First-principles data

Calculations on LaMoO4Cl (lanthanum chloromolybdate) (No. 12) with DFT-r2SCAN yield a field gradient Vzz (La) of 2.95 ×10²¹ V/m², a field gradient's asymmetry (La) of 0.20, a quadrupole coupling size (La) of 14.7 MHz, a highest NQR line (La) of 3.13 MHz, a field gradient Vzz (Mo) of 7.20 ×10²¹ V/m² and a field gradient's asymmetry (Mo) of 0.23. Calculations on Mn5SnO12 (No. 12) with r²SCAN+U+rVV10 yield an elastic constant (C46) of -6.0 GPa. With DFT-r2SCAN, we obtain for Hf2ZrIr3 (Cmmm) a width of hyperbolic range of 0.00 eV and a mean interband ε2 from 800 to 2500 nm of 35. With DFT-r2SCAN, we obtain for base-centered orthorhombic (BCO) nickel titanium an elongation of the equilibrium shape of 1.14, a flatness of the equilibrium shape of 1.002, a share of the equilibrium shape on its main form of face of 34 %, a mean surface energy of the equilibrium shape of 2.15 J/m², a formation energy of a 5 nm particle of -0.168 eV per atom and a sphericity of the equilibrium shape of 0.94. Calculations on AuCrSe2 (No. 160) with DFT-PBEsol yield a largest spin moment on one atom of 2.872 μB. With DFT-r2SCAN, we obtain for TaCoB2 (No. 62) a volume of 9.4 Å³/atom. With DFT-r2SCAN, we obtain for Hf2ZrS (No. 63) a unscreened plasma energy of free electrons of 2.97 eV, a least unscreened plasma energy over polarisations of 2.56 eV, a lowest plasmon of 19.24 eV, a plasmonic quality −ε1/ε2 at 633 nm of 0.04, a sunlight absorbed by an opaque piece of 42 % and a daylight through a 10 nm film of 21 %. With r²SCAN+SOC, we obtain for mobile electrons in CdSnSbP (No. 9) (remark: The undoped crystal's own electrons and holes change the coefficient by 10 μV/K or more up to 10¹⁸ per cm³ at 600 K and up to 10¹⁸ at 900 K, and the second set's often at heavier doping and lower temperature too. Those values hang on the gap, and on giving electrons and holes the same relaxation time. r2SCAN usually makes a gap too narrow. HSE06 gives these bands a gap of 0.56 eV) a highest power factor over relaxation time (300 K) of 1.2 ×10¹⁰ W/(m K² s), a highest power factor over relaxation time (600 K) of 9.3 ×10¹⁰ W/(m K² s) and a highest power factor over relaxation time (900 K) of 29 ×10¹⁰ W/(m K² s). Calculations on Ca2PtRhSi2 (No. 115) ((1+1) SL) with PET-OMat-S (machine-learned potential) yield a volume of 20.1 Å³/atom. Calculations on the (100) surface of Sb3O4F (P2/c) with DFT-r2SCAN yield a surface energy of 0.21 J/m2. Calculations on K2TlBi2F10 (No. 83) (start: HSE06) with derived from G₀W₀@HSE06 yield a widening of HSE06's gap by G0W0 of 2.18 eV. With r²SCAN+rVV10, we obtain for In32SiP31 (No. 215) a formation energy of -0.32 eV/atom. Calculations on a neutral Pd vacancy (next to 12 Pd) in RhPd7 (No. 225) (rhodium-rich, 32 atoms/cell) with MACE-MPA-0 (machine-learned potential) yield a formation energy of 1.15 eV. Calculations on AlBNP (No. 156) with DFT-r2SCAN yield a volume of 11.4 Å³/atom. With r²SCAN+U+rVV10, we obtain for RbCuAuBr6 (P1) a sizes of spin moments (with spin-orbit coupling, Cu) of 0.45 μB and a net spin moment (with spin-orbit coupling) of 0.99 μB per formula unit. Calculations on Fe2WO6 (P42/mnm) (temperature: 300) with r²SCAN+U (remark: without scattering by spins) yield a lattice thermal conductivity in its best direction at 300 K by the Boltzmann equation in r2SCAN+U of 7.66 W/(m K), a mean lattice thermal conductivity with one isotope of each element at 300 K by the Boltzmann equation in r2SCAN+U of 7.42 W/(m K), a lattice thermal conductivity along a at 300 K by the Boltzmann equation in r2SCAN+U of 7.66 W/(m K), a lattice thermal conductivity along b at 300 K by the Boltzmann equation in r2SCAN+U of 7.66 W/(m K) and a lattice thermal conductivity along c at 300 K by the Boltzmann equation in r2SCAN+U of 6.81 W/(m K). With r²SCAN+rVV10 and r²SCAN, we obtain for CsH (Cmcm) an electron Frohlich coupling of 1.66, an electron polaron binding of 152 meV, an electron polaron mass of 0.61 m_e and a mean longitudinal polar phonon of 89 meV. With DFT-HSE06, we obtain for LuAuO2 (No. 194) a formation energy of -2.30 eV/atom. Calculations on MgRhCuAu (Pmmm) with DFT-r2SCAN (remark: metallic, and in good metals electrons carry most of the heat) yield a bulk over shear modulus of 2.87, a longitudinal sound speed of 4.39 km/s, a transverse sound speed of 2.14 km/s, a mean sound speed of 2.40 km/s, a Debye temperature of 293 K and a minimum lattice thermal conductivity of 0.81 W/(m K). With DFT-r2SCAN, we obtain for ZrCrB2 (No. 38) a permittivity at 633 nm (ε1) of 5.5 and a permittivity at 633 nm (ε2) of 27. Calculations on the hexagonal CuAlO2 (10-10)/tetragonal Hg2GeSe4 (001) heterojunction with r²SCAN+rVV10 with HSE06 band edges yield a valence offset (film less substrate) of -0.717 eV and a conduction offset (film less substrate) of 1.67 eV. With DFT-HSE06, we obtain for a H interstitial paired with Ga incorporated on the Mg sublattice in MgO (magnesia) (No. 225) a net spin moment (charge +2) of 0 μB, a net spin moment (charge 0) of 0 μB and a net spin moment (charge -2) of 0 μB. Calculations on the MoTeS/SnSe2 vdW heterojunction with HSE06 with r²SCAN's spin-orbit shift yield a calculated lower sheet's gap of 1.452 eV and a calculated upper sheet's gap of 1.490 eV. With r²SCAN+rVV10, we obtain for CsNbBr3Cl3 (No. 160) an electrons per atom (filled shells, Cs 5p) of 6.0, a band centre from the valence band top (filled shells, Cs 5p) of -6.51 eV, an electrons per atom (filled shells, Nb 4d) of 3.5, an electrons per atom (filled shells, Br 4p) of 5.3, a band centre from the valence band top (filled shells, Br 4p) of -1.44 eV and an electrons per atom (filled shells, Cl 3p) of 5.4. With DFT-r2SCAN, we obtain for CaMgCu2Si2 (No. 164) a mean Bader basin volume (Ca) of 13.9 Å³, a mean Bader basin volume (Mg) of 5.3 Å³, a mean Bader basin volume (Cu) of 17.8 Å³ and a mean Bader basin volume (Si) of 23.6 Å³. With DFT-r2SCAN, we obtain for NiIr5 (No. 8) a states at the Fermi level of 1.13 per eV per atom. With r²SCAN+U, we obtain for Y2Co(SO4)2(TeO3)2 (No. 2) an elastic constant (C45) of 3.7 GPa, an elastic constant (C46) of -4.2 GPa and an elastic constant (C56) of 7.6 GPa. With DFT-r2SCAN, we obtain for CdAs2O6 (P-31m) a bulk modulus of 152 GPa. With r²SCAN+rVV10, we obtain for Cs2UNp2Te6 (No. 12) a magnetisation of 0.24 T and a spin polarisation at Fermi level of 100 %. Calculations on YAl7N8 (No. 8) with DFT-r2SCAN yield an elastic constant (C44) of 89.0 GPa, an elastic constant (C55) of 93.6 GPa, an elastic constant (C66) of 93.7 GPa, an elastic constant (C15) of -2.2 GPa, an elastic constant (C25) of 13.2 GPa and an elastic constant (C35) of 4.6 GPa. Calculations on Ti3NbCu2 (P4/mmm) (+1.2% biaxial strain in the (100) plane) with PET-OMat-S (machine-learned potential) yield an energy relative to the unstrained cell of 0.554 meV/atom and a mean in-plane stress, positive in tension of 0.418 GPa. Calculations on ScHfInAl (No. 99) with DFT-r2SCAN yield a net magnetic moment of 0.14 μB/atom.